Compound & Symmetry & System & Functional & Adsorption energy of CO by RPBE [eV] \\
\hline
Ti4Ge2N3 & P63/mmc & (0001) surface, slab: large & RPBE & -0.09 \\